Computed values

Q: What does PBEsol0 give for BaPbZr<sub>2</sub>O<sub>6</sub> in Amm2, no. 38 (lattice fixed to that of BaPbTi<sub>2</sub>O<sub>6</sub>)?
A: The theoretical energy gap is 5.31 eV.

Q: What does vdW-DF2 give for stephanite (Ag<sub>5</sub>SbS<sub>4</sub>)?
A: The theoretical energy gap is 0.71 eV.
In the lab, it shows a band gap of 1.6 eV (stephanite).

Task: estimate the hybrid DFT (HSE06) result for MgScAlO<sub>4</sub> in R3m, no. 160.
Answer: theoretical energy gap 6.12 eV

Q: What does hybrid DFT (HSE06) give for Sr2CoMoO6 (strontium cobalt molybdenum oxide) in C2/m?
A: The theoretical energy gap is 2.52 eV.

Q: What does DFT (LDA) give for ZnGeSe in P3m1, no. 156 (lattice fixed to that of HgGeSe)?
A: The theoretical energy gap is 0.00 eV.

Task: estimate the GW (G0W0 from HSE06) result for CdSnSbP in Cc, no. 9.
Answer: theoretical energy gap 0.66 eV

Task: estimate the PBEsol+SOC result for MnZn<sub>12</sub> in Im-3, no. 204.
Answer: theoretical energy gap 0.00 eV

Q: What does B3PW91 give for Ga<sub>2</sub>Al<sub>2</sub>NAs<sub>3</sub> in P3m1, no. 156?
A: The theoretical energy gap is 0.44 eV.

Q: What does DD-r²SCANH with spin-orbit coupling give for KTaWO<sub>6</sub> in R3m, no. 160?
A: The theoretical energy gap is 3.66 eV.

Q: What does hybrid DFT (HSE06) give for BaGe<sub>2</sub>F<sub>6</sub> in C2/c, no. 15?
A: The theoretical energy gap is 5.36 eV.

Task: estimate the rVV10 result for Sb<sub>4</sub>O<sub>2</sub>S<sub>2</sub>TeSe in Cm, no. 8 (+2% axial strain in the [010] direction).
Answer: theoretical energy gap 0.79 eV

Task: estimate the GW (G0W0 from r²SCAN) result for PbTiO<sub>4</sub> in I4<sub>1</sub>md, no. 109.
Answer: theoretical energy gap 2.32 eV

Task: estimate the hybrid DFT (HSE06) result for VRh in Pmma, no. 51 (lattice fixed to that of CrRh).
Answer: theoretical energy gap 0.00 eV

Q: What does hybrid DFT (HSE06) give for Ca<sub>2</sub>CdTe<sub>3</sub> in P-3m1, no. 164?
A: The theoretical energy gap is 1.83 eV.

Q: What does DFT-PBEsol give for CuAgZnSiS<sub>4</sub> in I-4, no. 82?
A: The theoretical energy gap is 1.09 eV.

Q: What does hybrid DFT (HSE06) give for Sb<sub>3</sub>AsS<sub>6</sub> in Pmc2<sub>1</sub>, no. 26?
A: The theoretical energy gap is 1.45 eV.